Computed values

r2SCAN run on glassy MoW (atomic ratio Mo:W = 57:43) (remark: a learned potential made the glass; some cells are partly ordered; not converged) finished: 300 K thermopower = 0.0 μV K⁻¹
r2SCAN+rVV10, with faces that a learned potential relaxed and DFT didn't run on tetragonal Co₁₁Ga₃La₆ [No. 121] finished: E_f (5 nm NP, from slabs relaxed by MLIP, not DFT) = 0.018 eV/atom
r2SCAN+U and HSE06 run on triclinic BaMoO₈P₂ [No. 2] finished: max. polar LO freq. = 1181 cm⁻¹
PBEsol run on orthorhombic InMgSc₂ [No. 63] finished: lowest Γ-point phonon frequency excluding acoustic modes (imaginary reported as negative) = 60.09 cm⁻¹, dimensionless electron–phonon coupling λ_el-ph = 0.144, average distance an electron travels between collisions at room temperature = 8.675 nm
r2SCAN+rVV10 run on Ti₁₂.₈Hf₁₀.₁Zr₆.₂Nb₃.₆O₆₇.₃ glass (remark: a learned potential made the glass; this method failed its lab check; its conductivities tend to be low) finished: Allen–Feldman κ at 100 K = 0.420 W m-1 K-1, Allen–Feldman κ at 150 K = 0.606 W m-1 K-1, Allen–Feldman κ at 200 K = 0.747 W m-1 K-1, Allen–Feldman κ at 250 K = 0.851 W m-1 K-1, Allen–Feldman κ at 400 K = 1.02 W m-1 K-1, Allen–Feldman κ at 500 K = 1.07 W m-1 K-1
PET-OMat-S (machine-learned potential) run on trigonal IrO₆PdSr [No. 149] finished: lowest Γ-point phonon frequency excluding acoustic modes (imaginary reported as negative) = 115.4 cm⁻¹
HSE06 run on orthorhombic Ba₂Ge₂Te₅ [No. 33], As_Te, crystallographic site 4a located at 0.06, 0.68, 0.95 finished: transition level ε(-/0) measured from the VBM = 0.33 eV, transition level ε(-/0) measured down from the CBM = 1.02 eV
r2SCAN run on orthorhombic PtRh₂ [No. 71] finished: Rh 4d partial density of states at the Fermi level per eV per Rh atom = 1.68, Pt 5d partial density of states at the Fermi level per eV per Pt atom = 1.05
r2SCAN + SOC run on CdSnSbP [I212121], holes (remark: The undoped crystal's own electrons and holes change the coefficient by 10 μV/K or more up to 10¹⁸ per cm³ at 300 K, up to 10¹⁹ at 600 K and up to 10²⁰ at 900 K, and the second set's often at heavier doping and lower temperature too. Those values, of which some even have their sign reversed, hang on the gap, and on giving electrons and holes the same relaxation time. r2SCAN usually makes a gap too narrow. HSE06 gives these bands a gap of 0.28 eV) finished: Seebeck coefficient at room temperature and a carrier concentration of 1e+18 cm⁻³ = 67 μV K⁻¹, Seebeck coefficient at room temperature and a carrier concentration of 1e+19 cm⁻³ = 185 μV K⁻¹, Seebeck coefficient at room temperature and a carrier concentration of 1e+20 cm⁻³ = 90 μV K⁻¹, Seebeck coefficient at room temperature and a carrier concentration of 1e+21 cm⁻³ = 34 μV K⁻¹
HSE06 run on monoclinic F₆Ga₂Mg [No. 15], (111̄)-oriented surface, top layer a half layer of Ga₂F₂, then Ga, from the bulk band edges finished: surface electron affinity χ = 2.34 eV
r2SCAN run on Ba2As [Fm-3m], neutral As vacancy, 24-atom cell finished: average outward movement of the atoms coordinating the defect site = 0.096 Å, largest displacement magnitude among host-lattice atoms = 0.096 Å
PBEsol+U run on In2Ru2O7 [Fd-3m] finished: max. polar LO freq. = 707 cm⁻¹
r2SCAN+rVV10 run on orthorhombic BaS₄Sm₂ [No. 62] (remark: 4f levels left out) finished: E_above_hull = 0.0 meV per atom, density ρ = 5.07 g/cm3; vs observed: density 4.98 g/cm³ (CaFe2O4 type, X-ray density)
r2SCAN run on tetragonal Au₂HfIr [No. 123] finished: ρ_0λ within the basal plane = 10.27 10⁻¹⁶ Ω m², ρλ along the c-axis = 28.16 10⁻¹⁶ Ω m²
PET-OMat-S (machine-learned potential) run on monoclinic Ge₆Si₃Sn [No. 8], external pressure of 8 GPa finished: lowest Γ-point phonon frequency excluding acoustic modes (imaginary reported as negative) = 51.99 cm⁻¹
r2SCAN+U+rVV10 run on monoclinic ClFeHO [No. 14] finished: electron effective mass m* = 24.00 m_0
r2SCAN+rVV10 run on rhombohedral FI₂U [No. 160] finished: electron effective mass m* = 0.96 m_0
HSE06 run on orthorhombic GaMg₂N₄Sb [No. 31], Zn_Ga finished: transition level ε(-/0) measured from the VBM = 0.62 eV, transition level ε(-/0) measured down from the CBM = 2.02 eV
r2SCAN run on rhombohedral SSn₄Te₃ [No. 166], +2% strain applied along the [112̄0] axis finished: c-axis lattice parameter = 42.61 Å, density ρ = 6.085 g/cm3, average nearest-neighbor distance = 3.077 Å, minimum distance from S to its nearest neighbors = 2.931 Å, maximum first-shell bond length around sulfur = 2.985 Å, strain averaged over the two transverse directions = -0.669 %
r2SCAN+rVV10 with HSE06 band edges run on tetragonal CaSe₂Sr [No. 129], V_Se, growth environment most conducive to this defect, lattice site 2c (0.25, 0.25, 0.38) (remark: further charges may be stable) finished: formation energy (E_F = E_g/2) = -0.44 eV
r2SCAN+rVV10 run on hexagonal CsGdS₂ [No. 194] finished: vibrational free energy F_vib at T = 50 K = 27 meV per atom, vibrational free energy F_vib at T = 100 K = 22 meV per atom, vibrational free energy F_vib at T = 200 K = -1 meV per atom, vibrational free energy F_vib at T = 298 K = -35 meV per atom, vibrational free energy F_vib at T = 600 K = -182 meV per atom, vibrational free energy F_vib at T = 1000 K = -437 meV per atom
r2SCAN run on monoclinic CuNbO₃ [No. 12], neutral V_Nb, Wyckoff site 4h, x = 0, y = 0.2, z = 0.5, niobium-rich growth finished: change in total magnetic moment = 5 Bohr magnetons
r2SCAN+U run on Ba2NiPaO6 [Fm-3m] finished: L* = 34, CIE 1976 a* coordinate = -4, color parameter b* = -10, C* = 11
r2SCAN+U run on monoclinic Br₂Cl₄K₂U [No. 12] finished: E_above_hull = 12 meV per atom, density ρ = 3.38 g/cm3
r2SCAN run on orthorhombic Ge₄La₃Ni₄ [No. 71], germanium–nickel anti-site defect pair, charge: 0 finished: ΔE for site exchange of a nearby atom pair = 0.75 eV
r2SCAN run on trigonal AgCo₂Cu₂ [No. 156], Li_Ag (site 2 of 2), with 25% lithium finished: DOS within ~0.4 eV of E_F = 0.547 states/eV per atom, spin polarization near the Fermi level = -48.91 %, M_tot per cell = 14.32 Bohr magnetons, maximum atom-resolved spin moment = 1.931 Bohr magnetons
r2SCAN run on tetragonal Cl₅Cs₂KOZr [No. 107] (remark: without LO-TO splitting) finished: maximum zone-center phonon frequency (no LO-TO splitting) = 827 cm⁻¹
r2SCAN run on triclinic Mo₆TaV₂ [No. 2] finished: real part of the dielectric function at 633 nm = -2.9, ε_2 at 633 nm = 28
r2SCAN run on GeRuSe [Pmn21] finished: ν of the strongest IR band = 227 cm⁻¹, intensity of the strongest infrared line = 365 km/mol, total infrared absorption intensity = 1478 km/mol, max. polar LO freq. = 316 cm⁻¹
B3LYP run on triclinic As₃NO₂Si₄ [No. 1] finished: median optical transition energy E_med = 6.217 eV
r2SCAN run on trigonal CuIr₂Ta₉ [No. 165], (101̄1)-oriented surface finished: surface energy per unit area = 2.93 J m-2
r2SCAN run on orthorhombic Cu₄RhY [No. 65] finished: L* = 86, CIE 1976 a* coordinate = -1, color parameter b* = 5, C* = 5